Calculated properties

We ran r2SCAN on FeCoGe4 [Cmmm, no. 65] and found that its unit cell volume (12 atoms) is 199.1 Å³.
We ran MACE-MPA-0 (machine-learned potential) on ordered Hf$_{1.5}$Zr$_{0.5}$MoN$_{3}$ [#187] and found that its unit cell volume is 135.0 Å³ and its number of atoms in the cell is 12.
When In$_{5}$Ga$_{2}$NSb$_{6}$ [#160] is calculated with r2SCAN, the unit cell volume (hexagonal axes) is 1282 Å³ and the number of formula units Z is 3.
When Ra2ErO3Cl [P4/nmm, no. 129] is calculated with r2SCAN, the unit cell volume is 297.9 Å³ and the number of atoms in the cell is 14.
When titanium tin fluoride (TiSnF$_{6}$) [#148] is calculated with r²SCAN+U, the unit cell volume (hexagonal axes) is 379.2 Å³, the number of formula units Z is 3 and the volume per atom is 15.80 Å³.
We ran r2SCAN on Y$_{6}$SbAs$_{2}$S$_{3}$ [#12] and found that its unit cell volume is 570.5 Å³, its number of formula units Z is 2 and its volume per atom is 23.77 Å³.
We ran r2SCAN on the Cd-Rh-Ni-Sn compound CdRhNiSn [#216] and found that its unit cell volume is 252.0 Å³ and its number of atoms in the cell is 16.
We ran PBEsol on BeZnSe2 [Pmn21] and found that its unit cell volume (8 atoms) is 155.6 Å³.
We ran r2SCAN on lanthanum neptunium tantalum oxide (La$_{6}$NpTa$_{17}$O$_{54}$) [#2] and found that its unit cell volume is 1037 Å³ and its number of atoms in the cell is 78.
We ran PBEsol+D3(BJ) on 3R-silver aluminate and found that its unit cell volume (hexagonal axes) is 129.6 Å³, its number of atoms in the cell is 12 and its volume per atom is 10.80 Å³.
We ran r²SCAN+rVV10 on cesium vanadium oxide (CsVO$_{2}$) [#122] and found that its unit cell volume (Z = 4) is 291.0 Å³.
We ran PW91 on strontium bismuth niobium oxide (Sr$_{2}$BiNbO$_{6}$) [#25] and found that its unit cell volume is 175.6 Å³ and its number of atoms in the cell is 10.